DFT results

tetragonal SmCoGa$_5$ (space group P4/mmm) / GGA-PBEsol (remark: not the ground state) / density of states within about 0.4 eV of the Fermi level 1.269 states/eV per atom / spin polarisation near the Fermi level 73.70 % / largest spin moment on one atom 5.416 μB
Hg4CdAs2I4 (space group P21) / r²SCAN+rVV10 / electron mass (at 12° from the normal to the bc plane) 0.15 m_e / electron mass (across that direction) 0.13 m_e
tetragonal Ca$_2$TiPt$_4$Ge$_3$ (space group P-4m2) / r²SCAN / electrons per atom (filled shells, Ge 4p) 3.2 / band centre from the Fermi level (filled shells, Ge 4p) -3.81 eV
NbSe2Cl2 (space group P-1), at 600 K / r²SCAN+rVV10 / cubic forces at classical thermal displacements percent of harmonic 22 / four phonon percent of heat carrying phonons scattering 10 / tunnelling percent of conductivity 6
tetragonal Hg$_5$S$_2$Te$_3$ (100) surface (space group I-4m2), film 4.4 angstroms in thickness / GGA-PBEsol (remark: doubtful: the cells may differ in a second way, such as a distortion that only some of them made, so their differences needn't come from the stated change) / surface ionization energy 5.01 eV
tetragonal CaCu$_2$In$_9$ (space group I4$_1$/amd) / r²SCAN / nearest neighbours (Cu–In) 2.63 Å / nearest neighbours (Ca–In) 3.59 Å
Ce3CuGeS7 (space group P63) / r²SCAN / energy above hull 0.0 meV/atom / cohesive energy 5.10 eV/atom / density 4.83 g/cm³; vs lab value: density = 4.909 g/cm³ (hexagonal, X-ray density from lattice parameters)
tetragonal CaHf$_2$Rh$_3$ (space group P4/mmm) / r²SCAN / resistivity times mean free path along worst axis 17.7 ×10⁻¹⁶ Ω m²
hexagonal Zr$_4$AuC$_2$P (space group P-6m2) / r²SCAN / Young's modulus 202 GPa / Poisson ratio 0.30 / density 7.80 g/cm³ / hydrostatic bulk modulus 166 GPa / bulk over shear modulus 2.14
monoclinic Ca$_2$P$_2$S$_6$ (space group P2$_1$/c), oxygen replacing sulfur (O$_{S}$), site 4e, (x, y, z) = (0.08, 0.19, 0.93), μ limit with the lowest defect E$_{form}$ / r²SCAN with HSE06 band edges (remark: further charges may be stable) / formation energy with Fermi level in mid gap 0.49 eV
orthorhombic ScRh$_2$Ga$_3$ (space group Cmcm) / r²SCAN / unscreened plasma energy of free electrons 4.39 eV / least unscreened plasma energy over polarisations 3.49 eV / lowest plasmon 14.38 eV / plasmonic quality −ε1/ε2 at 633 nm 0.35 / sunlight absorbed by an opaque piece 42 % / daylight through a 10 nm film 33 %
alpha-AuO$_2$F$_6$, at p = 3 GPa / B3LYP / largest spin moment on one atom 0.324 μB
TiGe$_2$(010)/Ge(001) contact with Al dopant atoms on interfacial Ge sites, 1.24×10¹⁴ cm⁻² / HSE (remark: the contact is strongly strained; an idealized interface; the same calculation in r2SCAN failed its lab check) / segregation energy (from the interior of Ge) -0.68 eV / segregation energy (from the interior of TiGe2) -0.07 eV / partition energy (inside TiGe2 less inside Ge) -0.61 eV
tetragonal Sr$_2$MgGa$_4$Ge$_3$ (space group P-4m2) / r²SCAN / interband ε2 (3 eV) 15 / interband ε2 (5 eV) 5.9
Sc2H2Br3Cl (space group P3m1) / r²SCAN+rVV10 / energy above hull 3 meV/atom / cohesive energy 3.98 eV/atom / density 4.09 g/cm³
orthorhombic YSc$_2$InN$_4$ (space group Pmmm), (010) in-plane biaxial strain of +2.25% / sX-LDA / calculated smallest direct gap 1.462 eV
orthorhombic V$_2$O$_3$F (space group Imma) / r²SCAN+U / calculated band gap 0.41 eV
Pnnm In4Te3(010) on P-4m2 HgCdTe2(100) [zincblende (110)] / r²SCAN+rVV10 with HSE06 band edges / valence offset (film less substrate) 0.23 eV / conduction offset (film less substrate) 0.27 eV
C6H4AgN5 (space group P-1), electrons / r²SCAN + spin-orbit coupling (remark: The electrons are so heavy that they may hop rather than move in bands, which the calculation assumes) / Seebeck coefficient at 300 K (doping 1e+18 per cm³) -706 μV/K / Seebeck coefficient at 300 K (doping 1e+19 per cm³) -508 μV/K / Seebeck coefficient at 300 K (doping 1e+20 per cm³) -310 μV/K / Seebeck coefficient at 300 K (doping 1e+21 per cm³) -113 μV/K
cubic Co$_2$PtSe$_4$ (space group Fd-3m) / r²SCAN / states at the Fermi level 0.43 per eV per atom
HgI2-type zinc(II) chloride / r²SCAN+rVV10 / hole mass (in the ab plane) 2.0 m_e / hole mass (along c) 4.4 m_e
monoclinic chromic chloride / GGA-PBE / formation energy -1.19 eV per atom; vs lab value: formation enthalpy = -560 kJ/mol (monoclinic)
trigonal InGeAsS (space group P3m1) / r²SCAN (remark: signs depend on the cell's orientation) / second-harmonic coefficient (d33) 68.2 pm/V / second-harmonic coefficient (d31) 47.0 pm/V / second-harmonic coefficient (d22) 46.3 pm/V
orthorhombic RuCoNi$_2$Al$_4$ (space group Amm2) / PET-OMat-S (machine-learned potential) / lowest optical phonon at the zone centre (negative if imaginary) 165.9 cm⁻¹